When Mn2Fe3Al3 (space group C2/m) is calculated with DFT (r2SCAN), the cell volume V (16 atoms) is 205.0 Å³.

We ran DFT (r2SCAN) on Tm7TiTa8C16 (space group P-1) and found that its cell volume V (Z = 1) is 399.0 Å³ and its volume per atom is 12.47 Å³.